Simulation summary

With HSE, we obtain for Ni$_{5}$Sb$_{4}$O$_{15}$ [No. 4] a magnetic moment of 0.00 μB per formula unit.
With r²SCAN, we obtain for Ca$_{7}$Pb$_{3}$O$_{2}$ [No. 65] a magnetic moment per formula unit of 0.00 μB.
With r²SCAN, we obtain for NbO(PO$_{4}$) [No. 9] a total spin moment of 0.00 μB per formula unit.
With GGA-PBE, we obtain for Li$_{2}$MgAs [No. 216] a M$_{tot}$ of 0.00 μB per formula unit.